We ran PBEsol on Ta3C (Cmcm) and found that its volume of the unit cell (16 atoms) is 226.5 Å³.

We ran PBEsol on Zr4PtCu (No. 97) and found that its unit cell volume (Z = 2) is 228.5 Å³.

We ran PET-MAD-S 1.6 (machine-learned potential) on Cd3Zn5O8 (P3m1) and found that its volume of the unit cell is 213.3 Å³ and its number of formula units Z is 1.

When (ICl3O)(Cl2) (No. 8) is calculated with r²SCAN+D4, the unit-cell volume is 405.7 Å³ and the number of formula units Z is 2.

We ran r²SCAN on Ni3Sb (No. 59) and found that its cell volume (8 atoms) is 100.2 Å³.

When KLuTe2 (No. 194) is calculated with LDA, the unit cell volume (Z = 2) is 255.6 Å³.

We ran PBE on YScAlN3 (C2/m) and found that its unit cell volume is 283.3 Å³, its number of atoms in the cell is 24 and its volume per atom is 11.81 Å³.

When CrUSe3 (No. 62) is calculated with r²SCAN, the unit cell volume (Z = 4) is 454.6 Å³.

We ran SevenNet-l3i5 (machine-learned potential) on CrAl (Pm-3m) (remark: not the ground state) and found that its cell volume is 26.63 Å³ and its number of formula units Z is 1.

When hexagonal Pd2Si is calculated with LDA, the unit-cell volume (Z = 3) is 122.0 Å³.

We ran r²SCAN on CaCuGe2 (Cmcm) and found that its cell volume (Z = 4) is 304.8 Å³.

When ZrAgZn2 (No. 225) is calculated with rSCAN, the volume of the conventional unit cell (Z = 4) is 264.8 Å³.

We ran PBEsol on Al4B2N4AsP (Cm) and found that its conventional cell volume (24 atoms) is 272.8 Å³.

We ran r²SCAN on Rh3Ga2Al2 (No. 166) and found that its volume of the conventional unit cell (hexagonal axes) is 308.4 Å³ and its number of formula units Z is 3.

We ran r²SCAN on Ca2ZnAsP (Cmc21) and found that its unit cell volume is 457.6 Å³, its number of atoms in the cell is 20 and its volume per atom is 22.88 Å³.

When LiO3 (No. 44) is calculated with r²SCAN, the volume of the unit cell is 74.50 Å³ and the number of atoms in the cell is 8.

When Cd3HgZn2Te6 (No. 156) is calculated with PET-MAD-S 1.6 (machine-learned potential), the conventional cell volume (12 atoms) is 395.7 Å³.

We ran PBEsol on ZnO and found that its conventional cell volume is 47.11 Å³ and its number of atoms in the cell is 4.

We ran PBE+D3(BJ) on Sn4S5Se3 (No. 6) and found that its unit cell volume (12 atoms) is 284.8 Å³.

When hexagonal YSi2 is calculated with rSCAN, the volume of the conventional unit cell is 57.08 Å³ and the number of formula units Z is 1.

We ran PET-MAD-S 1.6 (machine-learned potential) on Sc4AuZn3 (No. 123) and found that its cell volume is 150.1 Å³, its number of atoms in the cell is 8 and its volume per atom is 18.77 Å³.

When AgCu2Sn (No. 38) is calculated with PBEsol, the unit cell volume (Z = 4) is 246.7 Å³.

We ran r²SCAN on Zr3AuN (No. 63) and found that its unit cell volume is 351.2 Å³, its number of atoms in the cell is 20 and its volume per atom is 17.56 Å³.

We ran PET-MAD-S 1.6 (machine-learned potential) on WMoS4 (No. 65) and found that its unit cell volume is 217.1 Å³ and its number of formula units Z is 2.

We ran rev-vdW-DF2 on LaCu2AsP (No. 107) and found that its volume of the unit cell (Z = 2) is 181.4 Å³.

We ran r²SCAN+rVV10 on Nd7B8C8Te2SeS2 (No. 1) and found that its unit cell volume (56 atoms) is 854.6 Å³ and its volume per atom is 15.26 Å³.

When Sn3C2Si3 (P3m1) is calculated with r²SCAN, the volume of the unit cell is 147.7 Å³ and the number of atoms in the cell is 8.

When Zr5S4Se6 (No. 156) is calculated with rev-vdW-DF2, the conventional cell volume is 360.7 Å³ and the number of formula units Z is 1.

We ran r²SCAN+rVV10 on WMoO6 (P-1) and found that its cell volume V is 206.1 Å³ and its number of formula units Z is 2.

When AgRbLi2Te2 (No. 99) is calculated with vdW-DF, the volume of the unit cell (Z = 1) is 189.0 Å³ and the volume per atom is 31.50 Å³.

When NaSrBrCl2 (No. 186) is calculated with r²SCAN, the cell volume V is 307.4 Å³ and the number of atoms in the cell is 10.

When CaNi3As2 (No. 12) is calculated with r²SCAN, the unit cell volume is 534.6 Å³ and the number of atoms in the cell is 36.